1. Cu2CdSnO4 in P-3m1, #164: DFT (PBEsol) unit-cell volume 115.8 Å³, number of formula units Z 1
2. Sr2Ga3Si4 in Cmc21: r2SCAN meta-GGA volume of the conventional unit cell (Z = 16) 3358 Å³
3. ZrNbCl6 in Fm-3m, #225: DFT (PBE) unit cell volume (32 atoms) 966.1 Å³
4. SrSiF6 in R-3m, #166: r2SCAN meta-GGA cell volume (hexagonal axes) 279.4 Å³, number of atoms in the cell 24
5. RhPt2Al3 in P4/mmm: PET-MAD-S 1.6 (machine-learned potential) cell volume V (Z = 1) 84.45 Å³
6. NaCr(SeO3)2 in P3, #143: r2SCAN+U cell volume (10 atoms) 147.2 Å³
7. ordered VZn0.5Hg1.5Ga in Fmmm, #69: r2SCAN+SOC cell volume V 531.0 Å³, number of atoms in the cell 32
8. Mn3(BO3)2 in Cc, #9: r2SCAN+U unit-cell volume 489.3 Å³, number of atoms in the cell 44, volume per atom 11.12 Å³